Within DFT-r2SCAN, Zn16PtZr2 (R3m) is found to have an elastic constant (C11) of 209 GPa, an elastic constant (C12) of 79.9 GPa, an elastic constant (C13) of 68.5 GPa, an elastic constant (C33) of 210 GPa, an elastic constant (C44) of 61.2 GPa and an elastic constant (C14) of -1.9 GPa.
monoclinic copper germanium sulfide (Cc) was studied in DFT-r2SCAN, where its elastic constant (C44) equals 30.7 GPa, its elastic constant (C55) equals 31.5 GPa, its elastic constant (C66) equals 42.5 GPa, its elastic constant (C15) equals 13.4 GPa, its elastic constant (C25) equals -13.5 GPa and its elastic constant (C35) equals 0.8 GPa.
Within DFT-r2SCAN, SrBaGeO4 (P212121) is found to have an elastic constant (C44) of 39.0 GPa, an elastic constant (C55) of 47.5 GPa and an elastic constant (C66) of 33.0 GPa.
Within r2SCAN+U, VCaSi2O6 (C2/c) is found to have an elastic constant (C44) of 64.7 GPa, an elastic constant (C55) of 48.1 GPa, an elastic constant (C66) of 85.2 GPa, an elastic constant (C15) of 21.4 GPa, an elastic constant (C25) of 9.2 GPa and an elastic constant (C35) of 33.7 GPa.
Within DFT-r2SCAN, Sc5Y3S8 (R-3m) is found to have an elastic constant (C11) of 169 GPa, an elastic constant (C12) of 56.1 GPa, an elastic constant (C13) of 82.3 GPa, an elastic constant (C33) of 146 GPa, an elastic constant (C44) of 82.0 GPa and an elastic constant (C14) of -35.0 GPa.
Within DFT-r2SCAN, AuAg3Pd2 (Cmmm) is found to have an elastic constant (C11) of 165 GPa, an elastic constant (C12) of 118 GPa, an elastic constant (C13) of 122 GPa, an elastic constant (C22) of 163 GPa, an elastic constant (C23) of 125 GPa and an elastic constant (C33) of 163 GPa.
AlRu4Sc3 (Pmmm) was studied in DFT-r2SCAN, where its elastic constant (C44) equals 83.0 GPa, its elastic constant (C55) equals 65.3 GPa and its elastic constant (C66) equals 61.2 GPa.
Within r2SCAN+rVV10, NH4CdCl3-type rubidium lead iodide is found to have an elastic constant (C44) of 9.4 GPa, an elastic constant (C55) of 6.8 GPa and an elastic constant (C66) of 13.3 GPa.
Within r2SCAN+rVV10, ScPSe4 (P-1) is found to have an elastic constant (C44) of 6.4 GPa, an elastic constant (C55) of 11.1 GPa, an elastic constant (C66) of 18.9 GPa, an elastic constant (C14) of 2.2 GPa, an elastic constant (C15) of -5.4 GPa and an elastic constant (C16) of -17.7 GPa.
praseodymium bromide (P63/m) was studied in r2SCAN+rVV10, where its elastic constant (C11) equals 48.7 GPa, its elastic constant (C12) equals 18.7 GPa, its elastic constant (C13) equals 33.6 GPa, its elastic constant (C33) equals 62.9 GPa and its elastic constant (C44) equals 29.3 GPa.
Mg17Ca2 (R-3m) was studied in DFT-r2SCAN, where its elastic constant (C11) equals 69.4 GPa, its elastic constant (C12) equals 19.4 GPa, its elastic constant (C13) equals 16.3 GPa, its elastic constant (C33) equals 74.9 GPa, its elastic constant (C44) equals 21.9 GPa and its elastic constant (C14) equals -0.9 GPa.
Within DFT-r2SCAN, Zr6VTe2 (P-62m) is found to have an elastic constant (C11) of 176 GPa, an elastic constant (C12) of 86.3 GPa, an elastic constant (C13) of 80.6 GPa, an elastic constant (C33) of 134 GPa and an elastic constant (C44) of 68.1 GPa.